Computed values

When Al3PAs2 (P3m1) (at 3 GPa) is calculated with r2SCAN, the ΔV/V is -3.390 %.

We ran r2SCAN on Pt₆InGe (P4/mmm) and found that its principal component of the electric field gradient at the indium site is 1.66 ×10²¹ V/m², its quadrupole asymmetry parameter for indium is 0.00, its In NQCC (absolute value) is 30.9 MHz, its highest In NQR frequency is 5.16 MHz, its principal component of the electric field gradient at the germanium site is -1.20 ×10²¹ V/m² and its quadrupole asymmetry parameter for germanium is 0.00.